{"formula": "Ca2ZrTiN4", "sg": "P4mm", "xc": "GGA-PBEsol", "lowest optical phonon at the zone centre (negative if imaginary) [cm⁻¹]": 72.65}